Calculated properties

Q: What does r2SCAN+rVV10 give for amorphous HfO$_{2}$–Y$_{2}$O$_{3}$ (93.6 mol% HfO$_{2}$, 6.4 mol% Y$_{2}$O$_{3}$) (remark: a learned potential made the glass)?
A: The vibrational entropy at 300 K is 2.47 k_B per atom and the zero-point energy per atom is 66.6 meV/atom.

Q: What does r2SCAN+rVV10 give for amorphous B$_{35}$C$_{56}$N$_{9}$ (at.%, 2.720 g/cm3) (remark: a learned potential made the glass)?
A: The vibrational entropy at 300 K is 0.678 k_B per atom and the zero-point energy per atom is 148 meV/atom.

Task: estimate the r2SCAN+rVV10 result for amorphous Al$_{0.58}$La$_{0.42}$O$_{0.64}$N$_{0.57}$ (remark: a learned potential made the glass).
Answer: vibrational entropy at 300 K 2.29 k_B per atom and zero-point energy per atom 73.4 meV/atom

Task: estimate the r2SCAN+rVV10 result for amorphous ZrO$_{2}$–TiO$_{2}$ (51 mol% ZrO$_{2}$, 49 mol% TiO$_{2}$) (remark: a learned potential made the glass).
Answer: vibrational entropy at 300 K 2.12 k_B per atom and zero-point energy per atom 72.0 meV/atom